Simulation summary

formula, symmetry, theory, result
ScRhCu4, "F-43m, cubic", r2SCAN, number of 3d electrons per scandium atom in filled states 1.9; Sc 3d-band center vs. E_F (occupied states) -2.52 eV; number of 4d electrons per rhodium atom in filled states 8.6; Rh 4d-band center vs. E_F (occupied states) -1.92 eV; number of 3d electrons per copper atom in filled states 9.7; Cu 3d-band center vs. E_F (occupied states) -3.28 eV
EuCu3Mn4O12, "Im-3, cubic", r2SCAN+U, number of 5d electrons per europium atom in filled states 1.1; Eu 5d-band center vs. E_F (occupied states) -4.44 eV; number of 4f electrons per europium atom in filled states 6.3; Eu 4f-band center vs. E_F (occupied states) -1.20 eV; number of 3d electrons per copper atom in filled states 9.2; Cu 3d-band center vs. E_F (occupied states) -4.20 eV
ZnGa3Al4, "Imm2, orthorhombic", r2SCAN, number of 3p electrons per aluminum atom in filled states 2.0; Al 3p-band center vs. E_F (occupied states) -4.41 eV
Sc2Rh3In, "P4/mmm, tetragonal", r2SCAN, number of 3d electrons per scandium atom in filled states 1.7; Sc 3d-band center vs. E_F (occupied states) -2.64 eV; number of 4d electrons per rhodium atom in filled states 8.5; Rh 4d-band center vs. E_F (occupied states) -2.74 eV; number of 5s electrons per indium atom in filled states 1.0; In 5s-band center vs. E_F (occupied states) -6.82 eV
Sr8Bi2Sb3, "Cmmm, orthorhombic", r2SCAN+rVV10, number of 6s electrons per bismuth atom in filled states 1.8; Bi 6s-band center vs. E_F (occupied states) -10.97 eV; number of 6p electrons per bismuth atom in filled states 4.9; Bi 6p-band center vs. E_F (occupied states) -2.44 eV; number of 5s electrons per antimony atom in filled states 1.8; Sb 5s-band center vs. E_F (occupied states) -9.24 eV
Ba2Sr4Ca5, "C2/m, monoclinic", r2SCAN, number of 5p electrons per barium atom in filled states 6.0; Ba 5p-band center vs. E_F (occupied states) -14.52 eV
Zr2AuGa3, "Fmmm, orthorhombic", r2SCAN, number of 4d electrons per zirconium atom in filled states 3.1; Zr 4d-band center vs. E_F (occupied states) -2.33 eV; number of 5d electrons per gold atom in filled states 9.5; Au 5d-band center vs. E_F (occupied states) -5.64 eV; number of 4s electrons per gallium atom in filled states 1.0; Ga 4s-band center vs. E_F (occupied states) -7.58 eV
La2Pd4Ga3Bi, "P-4m2, tetragonal", r2SCAN, number of 6p electrons per bismuth atom in filled states 3.2; Bi 6p-band center vs. E_F (occupied states) -3.48 eV
Pb2CuPuO8, C2/m, r2SCAN+U, "number of 6s electrons per lead atom in filled states 1.0; lead 6s band centre (filled states only, valence band top at zero) -7.47 eV; number of 6p electrons per lead atom in filled states 0.8; lead 6p band centre (filled states only, valence band top at zero) -3.88 eV; number of 3d electrons per copper atom in filled states 9.2; copper 3d band centre (filled states only, valence band top at zero) -3.56 eV"
ordered Ca4As0.5P2.5, "I-4, tetragonal", r2SCAN, number of 4s electrons per arsenic atom in filled states 1.8; As 4s-band center vs. E_F (occupied states) -9.43 eV; number of 4p electrons per arsenic atom in filled states 4.7; As 4p-band center vs. E_F (occupied states) -1.19 eV; number of 3p electrons per phosphorus atom in filled states 4.8; P 3p-band center vs. E_F (occupied states) -1.15 eV
Cs2Li2HfPo4, "C222, orthorhombic", r2SCAN+rVV10, "number of 5p electrons per cesium atom in filled states 6.0; cesium 5p band centre (filled states only, valence band top at zero) -8.89 eV; number of 5d electrons per hafnium atom in filled states 2.9; hafnium 5d band centre (filled states only, valence band top at zero) -1.83 eV; number of 6p electrons per polonium atom in filled states 4.8; polonium 6p band centre (filled states only, valence band top at zero) -1.67 eV"
LaSn4, Imma, r2SCAN, number of 5d electrons per lanthanum atom in filled states 2.3; La 5d-band center vs. E_F (occupied states) -2.65 eV; number of 4f electrons per lanthanum atom in filled states 0.2; La 4f-band center vs. E_F (occupied states) -1.24 eV; number of 5s electrons per tin atom in filled states 1.5; Sn 5s-band center vs. E_F (occupied states) -6.95 eV